r2SCAN run on Rh₃Ir₇ (C2/m, no. 12) finished: R(450 nm) = 77 %, R(550 nm) = 77 %, R(633 nm) = 77 %, R(650 nm) = 77 %
r2SCAN run on CaScTiIr₂ (I4̄m2, no. 119) finished: R(450 nm) = 45 %, R(550 nm) = 45 %, R(633 nm) = 47 %, R(650 nm) = 47 %
r2SCAN run on ScRh2Sb (Fm-3m) finished: R(450 nm) = 50 %, R(550 nm) = 39 %, R(633 nm) = 40 %, R(650 nm) = 40 %
r2SCAN run on Sc₄Sb₂N (I4/mmm, no. 139) finished: R(450 nm) = 33 %, R(550 nm) = 30 %, R(633 nm) = 29 %, R(650 nm) = 29 %